Compound; Symmetry; Theory; net magnetization [μB per atom]
gadolinium neptunium selenide (GdNpSe4); Imm2, No. 44; r2SCAN+rVV10; 0.00